DFT results

Within DFT-r2SCAN, Fe5B2 (Cmmm) is found to have a unit cell volume of 135.8 Å³, a number of formula units Z of 2 and a volume per atom of 9.700 Å³. AuSn3 (I-42m) was studied in r²SCAN+rVV10, where its unit cell volume (Z = 8) equals 781.1 Å³. Within r²SCAN+rVV10, Hg3Mn3Se4Te2 (P3m1) (remark: not the ground state) is found to have a unit cell volume (12 atoms) of 349.2 Å³ and a volume per atom of 29.10 Å³. Within DFT-r2SCAN, Cd5S2Se2Te (I-4m2) is found to have a unit cell volume (20 atoms) of 571.2 Å³. pyrochlore Lu2Ti2O7 was studied in revTPSS, where its unit cell volume (Z = 8) equals 979.6 Å³. Within r²SCAN0, La2W3O12 (P-1) is found to have a unit cell volume (34 atoms) of 628.7 Å³. Cu2O (Fd-3m) was studied in DFT-PBEsol, where its unit cell volume (Z = 8) equals 581.7 Å³. ZrTiV2N4 (Pmmm) was studied in DFT-r2SCAN, where its unit cell volume (8 atoms) equals 78.68 Å³ and its volume per atom equals 9.834 Å³. TiTa2AgZnSn2Ge (Pmm2) was studied in DFT-r2SCAN, where its unit cell volume equals 144.6 Å³ and its number of formula units Z equals 1. Within DFT-PBEsol, Pb3GeO5 (P-43m) is found to have a unit cell volume of 151.5 Å³ and a number of formula units Z of 1. Within RPBE, YAg2 (I4/mmm) is found to have a unit cell volume (Z = 2) of 135.4 Å³ and a volume per atom of 22.56 Å³. ZrBeC (P63/mmc) was studied in DFT-r2SCAN, where its unit cell volume (Z = 2) equals 62.22 Å³ and its volume per atom equals 10.37 Å³. Within PET-OMAD-S (machine-learned potential), Mg3Zn2O5 (R-3m) is found to have a unit cell volume (hexagonal axes) of 285.2 Å³ and a number of atoms in the cell of 30. Mg2Y2HgAu3 (I4mm) was studied in HSE12s, where its unit cell volume equals 340.7 Å³, its number of atoms in the cell equals 16 and its volume per atom equals 21.29 Å³. RbPSe6 (Pca2_1) was studied in r²SCAN0, where its unit cell volume equals 979.5 Å³ and its number of formula units Z equals 4. Within TM, V3Fe (Pm-3n) is found to have a unit cell volume (Z = 2) of 99.03 Å³. Within DFT-PBE, gray antimony (Sb) is found to have a unit cell volume (hexagonal axes, 6 atoms) of 190.6 Å³. Al5AgS8 (F-43m) was studied in PET-MAD-S 1.6 (machine-learned potential), where its unit cell volume equals 1036 Å³ and its number of atoms in the cell equals 56. Within PBE+U, Na3ErV2O8 (P2_1/c) is found to have a unit cell volume of 398.7 Å³ and a number of formula units Z of 2. Ga2Al2AsSb3 (P3m1) was studied in DFT-PBEsol, where its unit cell volume equals 219.1 Å³ and its number of formula units Z equals 1. Within DFT-r2SCAN, YbBi2 (Cmcm) is found to have a unit cell volume (12 atoms) of 359.5 Å³. Within r²SCAN-L, WGe2 (Fddd) is found to have a unit cell volume (Z = 8) of 369.5 Å³. Cr4Ru3Pt9 (I4/mmm) was studied in DFT-PBE, where its unit cell volume equals 465.6 Å³ and its number of formula units Z equals 2. TiNb5C3 (R3) was studied in r²SCAN+SOC, where its unit cell volume (hexagonal axes, Z = 3) equals 375.9 Å³. Mo2AsP (Pmc2_1) was studied in MACE-MPA-0 (machine-learned potential), where its unit cell volume equals 122.8 Å³ and its number of formula units Z equals 2. VTaC2 (P-6m2) was studied in DFT-PBEsol, where its unit cell volume equals 46.93 Å³ and its number of formula units Z equals 1. Hf9S17 (P3m1) was studied in DFT-r2SCAN, where its unit cell volume equals 629.7 Å³ and its number of atoms in the cell equals 26. Within GFN1-xTB (tight binding), GeSi2 (I-4m2) is found to have a unit cell volume of 272.9 Å³ and a number of formula units Z of 4. Zn3MoO6 (R-3) was studied in DFT-r2SCAN, where its unit cell volume (hexagonal axes, 60 atoms) equals 656.7 Å³ and its volume per atom equals 10.94 Å³. colquiriite-type LiCaFeF6 was studied in PBE+U, where its unit cell volume (18 atoms) equals 231.3 Å³. Within DFT-PBEsol, Zn3SiGe2N6 (C2/m) is found to have a unit cell volume of 220.8 Å³ and a number of atoms in the cell of 24. Within PET-OMat-S (machine-learned potential), inverse Heusler Mn2CoAl (F-43m) is found to have a unit cell volume (16 atoms) of 185.7 Å³.